Simulation summary

r2SCAN predicts that BaZnO2 (P3_121) has a Fröhlich-model mass m* of valence-band holes of 3.3 m₀ and an electron Fröhlich mass of 0.39 m₀.
r2SCAN predicts that CaIn2O4 (Fd-3m) has a Fröhlich-model mass m* of valence-band holes of 3.5 m₀ and an electron Fröhlich mass of 0.32 m₀.